Formula	Space group	Theory	Result
Bi6PtPd2	P-31m, trigonal	r²SCAN+rVV10	interband contribution to ε_2 at 0.5 eV 122; interband contribution to ε_2 at 0.75 eV 66; interband contribution to ε_2 at 1 eV 51; interband contribution to ε_2 at 1.25 eV 52; interband contribution to ε_2 at 1.5 eV 38; interband contribution to ε_2 at 2 eV 24
CuRu5Y6	Immm, orthorhombic	r²SCAN	interband contribution to ε_2 at 0.5 eV 57; interband contribution to ε_2 at 0.75 eV 40; interband contribution to ε_2 at 1 eV 31; interband contribution to ε_2 at 1.25 eV 23; interband contribution to ε_2 at 1.5 eV 19; interband contribution to ε_2 at 2 eV 12
Pt4RuSc5	P4/mmm, tetragonal	r²SCAN	interband contribution to ε_2 at 0.5 eV 58; interband contribution to ε_2 at 0.75 eV 39; interband contribution to ε_2 at 1 eV 22; interband contribution to ε_2 at 1.25 eV 18; interband contribution to ε_2 at 1.5 eV 13; interband contribution to ε_2 at 2 eV 7.9
Co4Fe3Ti	Pmmm, orthorhombic	r²SCAN	interband contribution to ε_2 at 3 eV 24; interband contribution to ε_2 at 5 eV 5.6
NbTiSr2O6	P4/mmm, tetragonal	r²SCAN+U	interband contribution to ε_2 at 0.5 eV 0.75; interband contribution to ε_2 at 0.75 eV 0.25; interband contribution to ε_2 at 1 eV 0.09; interband contribution to ε_2 at 1.25 eV 0.06; interband contribution to ε_2 at 1.5 eV 0.08; interband contribution to ε_2 at 2 eV 0.01
CaIrZnAl	Cmc21	r²SCAN	interband contribution to ε_2 at 3 eV 9.2; interband contribution to ε_2 at 5 eV 4.0
La5PdAg2	Pbam	r²SCAN	interband contribution to ε_2 at 0.5 eV 76; interband contribution to ε_2 at 0.75 eV 57; interband contribution to ε_2 at 1 eV 45; interband contribution to ε_2 at 1.25 eV 34; interband contribution to ε_2 at 1.5 eV 26; interband contribution to ε_2 at 2 eV 17
Pt2Ag3Au4	C2/m	r²SCAN	interband contribution to ε_2 at 0.5 eV 75; interband contribution to ε_2 at 0.75 eV 43; interband contribution to ε_2 at 1 eV 34; interband contribution to ε_2 at 1.25 eV 24; interband contribution to ε_2 at 1.5 eV 20; interband contribution to ε_2 at 2 eV 15
Ga2Y2GeSi	Amm2, orthorhombic	r²SCAN	interband contribution to ε_2 at 3 eV 21; interband contribution to ε_2 at 5 eV 8.1
CuCo2Hf3	Cmmm, orthorhombic	r²SCAN	interband contribution to ε_2 at 3 eV 15; interband contribution to ε_2 at 5 eV 12
GaTi2Si	P21/m, monoclinic	r²SCAN	interband contribution to ε_2 at 3 eV 13; interband contribution to ε_2 at 5 eV 9.9
GaMoB	Cmcm, orthorhombic	r²SCAN	interband contribution to ε_2 at 0.5 eV 21; interband contribution to ε_2 at 0.75 eV 25; interband contribution to ε_2 at 1 eV 22; interband contribution to ε_2 at 1.25 eV 17; interband contribution to ε_2 at 1.5 eV 13; interband contribution to ε_2 at 2 eV 13